monoclinic S1 Se1 Si1 [P2₁/c]
functional: HSE06
complexity factor of the holes in HSE06: 5.9
hole mass in HSE06, in the lightest direction: 2.30 mₑ
hole mass in HSE06, in the heaviest direction: 3.64 mₑ
least vertical distance from the holes' band to the next, near its edge, in HSE06: 0.01 eV
assured complexity factor of the holes in HSE06: 4.2
assured density-of-states mass of the holes in HSE06: 6.49 mₑ

tetragonal Ba2 S3 [I4₁md]
functional: HSE06
complexity factor of the holes in HSE06: 5.8
hole mass in HSE06, in the lightest direction: 0.86 mₑ
hole mass in HSE06, in the heaviest direction: 28.91 mₑ
least vertical distance from the holes' band to the next, near its edge, in HSE06: 0.32 eV
assured complexity factor of the holes in HSE06: 5.8
assured density-of-states mass of the holes in HSE06: 4.12 mₑ